First-principles data

When ScSe$_{3}$ (No. 63) is calculated with vdW-DF-cx, the computed energy gap of a single layer in vacuum is 0.00 eV.